| Compound | Space group | Functional | Result |
|---|---|---|---|
| FeSbO4 | I41md | r²SCAN+U | net magnetisation 0.00 μB per formula unit |
| Sr₂Y₅As₅ | R3̄m | r²SCAN+rVV10 | total spin moment 0.00 μB per formula unit |